Y₂GaBi intermetallic in Cmcm, no. 63 | r2SCAN+rVV10 | occupied Bi 6s band centre relative to EF: -10.98 eV | occupation n_6p per Bi atom: 3.8 | occupied Bi 6p band centre relative to EF: -2.43 eV
ZrCoPdIn in F-43m | r2SCAN meta-GGA (remark: metallic, and in good metals electrons carry most of the heat) | bulk-to-shear modulus ratio: 2.33 | longitudinal sound velocity vL: 4.99 km s⁻¹ | transverse elastic wave velocity vt: 2.61 km s⁻¹ | Debye sound velocity vD: 2.92 km s⁻¹ | ΘD: 338 K | κL,min: 0.86 W/(m·K)
magnesium zinc sulfide MgZn₃S₄ in I4̄2m, no. 121, zinc vacancy, Wyckoff position 4d (0, 0.5, 0.25), growth conditions most favorable for the defect | r2SCAN with HSE06 band edges | E_f(q = +4, EF = E_VBM): 1.84 eV | E_f(q = +3, EF = E_VBM): 1.48 eV | E_f(q = +2, EF = E_VBM): 1.46 eV | E_f(q = +1, EF = E_VBM): 2.59 eV | E_f(q = 0, EF = E_VBM): 2.76 eV | E_f(q = -1, EF = E_VBM): 3.48 eV
V5RuSi2 in P-4m2 | r2SCAN meta-GGA | room-temperature resistivity: 50 μΩ·cm